DFT results

formula, symmetry, theory, reflectance (450 nm) [%], reflectance (550 nm) [%], reflectance (633 nm) [%], reflectance (650 nm) [%]
Y₂Ir₄AlGe₃, P4̄m2, DFT (r2SCAN), 48, 47, 51, 52